Computed values

Au2CdSiSe4 in No. 31; DFT (LDA) (remark: doubtful: it includes the strain energy of another functional's geometry); formation energy -0.18 eV per atom
Pd3SnO8 in Pm; DFT-r2SCAN; formation energy -0.79 eV per atom